Simulation summary

r2SCAN+rVV10 gives amorphous As38Se36Te26 (remark: a learned potential made the glass) an ion-clamped dielectric constant of 10.7 and a zero-frequency dielectric constant of 16.9. r2SCAN+rVV10 predicts that 38.5ZnO–37.3MgO–18In2O3–6.2Ga2O3 glass (mol%) (remark: a learned potential made the glass) has an ion-clamped dielectric constant of 3.92 and a zero-frequency dielectric constant of 13.0. r2SCAN+rVV10 predicts that 50HfO2–50MgO glass (mol%) (remark: a learned potential made the glass) has an ion-clamped dielectric constant of 3.73 and a zero-frequency dielectric constant of 16.5. r2SCAN+rVV10 predicts that Si0.68Ca0.2B0.12O1.539N0.134 glass (remark: a learned potential made the glass) has an ion-clamped dielectric constant of 2.47 and a zero-frequency dielectric constant of 5.74.